intermetallic ZrIr2Zn (Fm-3m) was studied in PBEsol, where its frequency of the lowest Γ-point optical mode (negative values denote imaginary frequencies) equals 150.0 cm^-1, its direction-averaged CLTE at 300 K equals 7.701 ppm/°C, its average Grüneisen parameter at 300 K equals 2.034, its isobaric heat capacity at 300 K equals 96.64 J/(mol K) and its entropy S at T = 298.15 K equals 140.12 J/(mol K).